formula; method; remark; ideal work of separation [J m⁻²]
hexagonal Zr (10-10)/tetragonal CaO2 (001) interface; r²SCAN+rVV10; this method failed a lab check: work of separation; 11.8